Crystal	Space group	Method	Electric field gradient V_zz at Na [×10²¹ V/m²]	Electric field gradient asymmetry η at the sodium nucleus	abs(C_Q) for Na [MHz]	Highest pure quadrupole resonance frequency of sodium [MHz]	Electric field gradient V_zz at Cu [×10²¹ V/m²]	Electric field gradient asymmetry η at the copper nucleus
CdCuF₆Na₂	#14	r²SCAN+U	0.93	0.80	2.35	1.29	-24.9	0.02